tetragonal Sn (P4₃2₁2) was studied in RPBE, where its unit cell volume (12 atoms) equals 393.1 Å³.
Within HSE, rhombohedral CoMn₇ (R3̄m) is found to have a unit cell volume (hexagonal axes, 24 atoms) of 394.2 Å³.
Within MACE-MPA-0 (machine-learned potential), monoclinic InRuO₄ (P2/c) (remark: not the ground state) is found to have a unit cell volume of 145.8 Å³ and a number of atoms in the cell of 12.
orthorhombic Sc₄As₃Se (Cmmm) was studied in r2SCAN+rVV10, where its unit cell volume (Z = 2) equals 324.2 Å³.
orthorhombic UK₂O₄ (Cmmm) was studied in r2SCAN+D3(BJ), where its unit cell volume (14 atoms) equals 293.5 Å³.
triclinic Hg₂LiCsBr₆ (P1) was studied in r2SCAN+rVV10, where its unit cell volume (10 atoms) equals 323.5 Å³ and its volume per atom equals 32.35 Å³.
Within GGA-PBEsol, orthorhombic Al₅NP₄ (Imm2) is found to have a unit cell volume of 359.2 Å³ and a number of formula units Z of 2.
orthorhombic Ga₄PAs₃ (Amm2) was studied in optB88-vdW, where its unit cell volume equals 374.9 Å³ and its number of formula units Z equals 2.
ZrTiO4 (Cm) was studied in PET-MAD-S 1.6 (machine-learned potential), where its unit cell volume (24 atoms) equals 321.0 Å³.
rhombohedral Pt₄GeTe₅ (R3̄m) was studied in PET-OMat-S (machine-learned potential), where its unit cell volume (hexagonal axes, Z = 3) equals 676.2 Å³.
Within HSE, trigonal Al₂MgSi₂ (P3̄m1) is found to have a unit cell volume (Z = 1) of 95.03 Å³.
orthorhombic U₂O₂Cl₅ (Cmmm) was studied in MACE-MPA-0 (machine-learned potential), where its unit cell volume (Z = 2) equals 494.0 Å³.
Within GGA-PBEsol, tetragonal Ni₂WTi (P4/mmm) is found to have a unit cell volume (4 atoms) of 51.50 Å³.
SnZrO3 (Amm2) was studied in SevenNet-l3i5 (machine-learned potential), where its unit cell volume (Z = 2) equals 151.6 Å³.
rhombohedral MoFe₃Nb₂ (R3̄m) was studied in GGA-PBEsol, where its unit cell volume (hexagonal axes) equals 241.2 Å³ and its number of formula units Z equals 3.
orthorhombic Ta₃Sr₂Ba₂NaO₁₂ (Fmmm) was studied in r2SCAN+rVV10, where its unit cell volume (Z = 4) equals 1093 Å³.
Within GGA-PBE, rhombohedral AlGaO₃ (R3m) is found to have a unit cell volume (hexagonal axes, Z = 3) of 149.4 Å³.
tetragonal MnAcLa₂PO₃Te (P4/nmm) was studied in HSE, where its unit cell volume (18 atoms) equals 382.5 Å³.
Within r²SCAN, Ag4MoO5 (I-4) is found to have a unit cell volume of 333.2 Å³, a number of atoms in the cell of 20 and a volume per atom of 16.66 Å³.
hexagonal Ti₂Hf (P6/mmm) was studied in rev-vdW-DF2, where its unit cell volume (3 atoms) equals 55.97 Å³ and its volume per atom equals 18.66 Å³.
Within HSE, Ag3CuAl4 (P4/mmm) is found to have a unit cell volume of 127.9 Å³ and a number of atoms in the cell of 8.
Ga6N5As (R32) was studied in rVV10, where its unit cell volume (hexagonal axes, Z = 3) equals 589.6 Å³.
orthorhombic AlGaPSb (Pmm2) was studied in GGA-PBE, where its unit cell volume equals 100.8 Å³ and its number of atoms in the cell equals 4.
Within r²SCAN, Ba24Zr2TaMoO32 (P4/mmm) is found to have a unit cell volume of 1241 Å³, a number of formula units Z of 1 and a volume per atom of 20.69 Å³.